Simulation summary

Task: estimate the r2SCAN meta-GGA result for Sr$_3$Pt/a-ZrO$_2$ (remark: a learned potential made the glass).
Answer: vacuum WF of the gate electrode with the dielectric removed 2.61 eV

Task: estimate the r2SCAN meta-GGA result for HfNi$_2$B$_4$ (hafnium nickel boride) (Immm, No. 71).
Answer: logarithmic volume derivative of the magnetic moment 5.55 and inverse volume compressibility 248 GPa